Calculated properties

CrAl4 in Im-3m by DFT (r2SCAN) -> net spin moment 0.0 μB/atom
NaTl2PuCl6 in P21/c by r2SCAN+U -> net spin moment 0.5 μB/atom
Mg13Zn13In2Te14Se14 in R3 by HSEsol -> net spin moment 0.0 μB/atom
Ag2S2O5 in Imm2 by r2SCAN+rVV10 -> net spin moment 0.0 μB/atom